Simulation summary

## Ta (100) [Im-3m]/SiO2 (01-11) [P3221]
r2SCAN+rVV10 with HSE06 band edges results
remark: this method failed a lab check: a barrier's change between two metals on one substrate
electron barrier: 2.57 eV
hole barrier: 5.29 eV

## LaPt2 on Ga2AsSb(110)
r2SCAN with HSE06 band edges results
remark: this method failed its lab check
electron barrier: 0.09 eV
hole barrier: 0.32 eV

## Os/diamond (001)
r2SCAN with HSE06 band edges results
remark: this method failed its lab check
electron barrier: 4.40 eV
hole barrier: 0.89 eV

## amorphous Ca0.7Si0.3O1.3/InP
r2SCAN with hybrid band edges results
remark: a learned potential made the glass; this method failed its lab check
electron barrier: 2.895 eV
hole barrier: 2.113 eV